Computed values

Calculations on Ta3O5F4 in P2_1, no. 4 (start: r²SCAN) with G₀W₀@r2SCAN yield a quasiparticle weight Z at the Fermi level by G0W0 from r2SCAN of 0.59, a narrowing of the bands at the Fermi level by G0W0 from r2SCAN of 3 % and an occupied bandwidth by G0W0 from r2SCAN of 0.52 eV.